First-principles data

formula, symmetry, method, remark, result
Sc₆Cu₂Sn, No. 71, r²SCAN, -, E_f -0.3 eV per atom
amorphous indium-tellurium (14 at.% In and 86 at.% Te), -, r²SCAN with HSE06's shift, a learned potential made the glass, n at 1550 nm 4.741